First-principles data

r2SCAN predicts that Mg2Cu9In (R-3m) has a main component V$_{zz}$ of the EFG tensor at Mg of 0.23 ×10²¹ V/m², an EFG asymmetry parameter η at the Mg site of 0.00, a Mg quadrupolar coupling constant C$_{Q}$ (absolute value) of 1.10 MHz, a highest nuclear quadrupole resonance frequency of magnesium of 0.330 MHz, a main component V$_{zz}$ of the EFG tensor at In of 9.47 ×10²¹ V/m² and an EFG asymmetry parameter η at the In site of 0.00.
r2SCAN gives AuIr$_{5}$S$_{8}$ (F$\bar{4}$3m) a real relative permittivity (n² − k²) at 633 nm of 11 and an imaginary part of the dielectric constant at a wavelength of 633 nm of 11.